{"formula": "cubic AgAuCa2", "sg": "Fm-3m", "xc": "r2SCAN+SOC", "density of states within about 0.2 eV of the Fermi level [states/eV per atom]": 0.643, "mean Fermi velocity [10⁵ m/s]": 5.940}
{"formula": "ScNbGa", "sg": "P4/nmm", "xc": "r2SCAN", "density of states within about 0.2 eV of the Fermi level [states/eV per atom]": 0.449, "Drude plasma energy (mean over directions) [eV]": 3.828, "Drude plasma energy (in the basal plane) [eV]": 4.623, "Drude plasma energy (along c) [eV]": 1.098, "resistivity times mean free path, ρλ (mean over directions) [10⁻¹⁶ Ω m²]": 20.38, "resistivity times mean free path, ρλ (in the basal plane) [10⁻¹⁶ Ω m²]": 14.11}